Simulation summary

Task: estimate the r2SCAN meta-GGA result for Pt2 Si1 (space group #139).
Answer: spectral width of the indefinite-permittivity range 0.00 eV and mean ε2 over 800–2500 nm (interband only, no Drude term) 15

Task: estimate the r²SCAN+rVV10 result for Y6AgTe3Se2 (space group C2/m).
Answer: spectral width of the indefinite-permittivity range 0.00 eV and mean ε2 over 800–2500 nm (interband only, no Drude term) 26

Task: estimate the r2SCAN meta-GGA result for Mg4ZnIn3 (space group P4/mmm).
Answer: spectral width of the indefinite-permittivity range 0.00 eV and mean ε2 over 800–2500 nm (interband only, no Drude term) 24

Task: estimate the r2SCAN meta-GGA result for Ca1 Sc1 Zn2 (space group #123).
Answer: spectral width of the indefinite-permittivity range 0.00 eV and mean ε2 over 800–2500 nm (interband only, no Drude term) 22

Q: What does r2SCAN meta-GGA give for Ca1 La3 Zn2 (space group #26)?
A: The spectral width of the indefinite-permittivity range is 0.00 eV and the mean ε2 over 800–2500 nm (interband only, no Drude term) is 43.

Task: estimate the r2SCAN meta-GGA result for Ag1 Au2 In2 Mg1 Y3 (space group #38).
Answer: spectral width of the indefinite-permittivity range 0.00 eV and mean ε2 over 800–2500 nm (interband only, no Drude term) 31

Q: What does r2SCAN meta-GGA give for La2Ge3Si (space group Fmmm)?
A: The spectral width of the indefinite-permittivity range is 0.00 eV and the mean ε2 over 800–2500 nm (interband only, no Drude term) is 35.

Q: What does r2SCAN meta-GGA give for Au5 Mg1 Y4 (space group #123)?
A: The spectral width of the indefinite-permittivity range is 0.00 eV and the mean ε2 over 800–2500 nm (interband only, no Drude term) is 34.

Task: estimate the r2SCAN meta-GGA result for Ag4 Al1 Ga3 La2 (space group #115).
Answer: spectral width of the indefinite-permittivity range 0.00 eV and mean ε2 over 800–2500 nm (interband only, no Drude term) 30

Task: estimate the r2SCAN meta-GGA result for Hf6InSn (space group P4/mmm).
Answer: spectral width of the indefinite-permittivity range 0.00 eV and mean ε2 over 800–2500 nm (interband only, no Drude term) 48

Task: estimate the r2SCAN meta-GGA result for Ba1 Ga2 Pd2 Sc1 (space group #164).
Answer: spectral width of the indefinite-permittivity range 0.07 eV and mean ε2 over 800–2500 nm (interband only, no Drude term) 27

Q: What does r2SCAN meta-GGA give for Al1 Ga8 (space group #2)?
A: The spectral width of the indefinite-permittivity range is 0.00 eV and the mean ε2 over 800–2500 nm (interband only, no Drude term) is 74.

Task: estimate the r2SCAN meta-GGA result for Al1 Rh1 Zr2 (space group #38).
Answer: spectral width of the indefinite-permittivity range 0.00 eV and mean ε2 over 800–2500 nm (interband only, no Drude term) 50

Task: estimate the r2SCAN meta-GGA result for Mg4 Zn3 (space group #148).
Answer: spectral width of the indefinite-permittivity range 0.00 eV and mean ε2 over 800–2500 nm (interband only, no Drude term) 70

Q: What does r2SCAN meta-GGA give for B1 La2 Pd8 (space group #38)?
A: The spectral width of the indefinite-permittivity range is 0.00 eV and the mean ε2 over 800–2500 nm (interband only, no Drude term) is 33.

Task: estimate the r2SCAN meta-GGA result for Ag1 Nb1 Pd6 (space group #123).
Answer: spectral width of the indefinite-permittivity range 0.00 eV and mean ε2 over 800–2500 nm (interband only, no Drude term) 27

Task: estimate the r2SCAN meta-GGA result for BaPt3Ga4 (space group P4/mmm).
Answer: spectral width of the indefinite-permittivity range 0.00 eV and mean ε2 over 800–2500 nm (interband only, no Drude term) 38

Q: What does r2SCAN meta-GGA give for Sc1 Y2 Zn6 (space group #191)?
A: The spectral width of the indefinite-permittivity range is 0.00 eV and the mean ε2 over 800–2500 nm (interband only, no Drude term) is 26.

Task: estimate the r2SCAN meta-GGA result for Mg7 Ni5 Y1 (space group #44).
Answer: spectral width of the indefinite-permittivity range 0.00 eV and mean ε2 over 800–2500 nm (interband only, no Drude term) 42

Q: What does r2SCAN meta-GGA give for Cu1 Mg2 Zn2 (space group #59)?
A: The spectral width of the indefinite-permittivity range is 0.00 eV and the mean ε2 over 800–2500 nm (interband only, no Drude term) is 46.

Q: What does r2SCAN meta-GGA give for CoZnIn (space group Pmmm)?
A: The spectral width of the indefinite-permittivity range is 0.00 eV and the mean ε2 over 800–2500 nm (interband only, no Drude term) is 39.

Task: estimate the r2SCAN meta-GGA result for Au6 Ba2 Ge1 Ni1 (space group #166).
Answer: spectral width of the indefinite-permittivity range 0.00 eV and mean ε2 over 800–2500 nm (interband only, no Drude term) 21

Task: estimate the r2SCAN meta-GGA result for Au2 La8 Ru1 (space group #12).
Answer: spectral width of the indefinite-permittivity range 0.00 eV and mean ε2 over 800–2500 nm (interband only, no Drude term) 51

Q: What does r2SCAN meta-GGA give for Ag2 Ca4 Ge1 (space group #166)?
A: The spectral width of the indefinite-permittivity range is 0.00 eV and the mean ε2 over 800–2500 nm (interband only, no Drude term) is 29.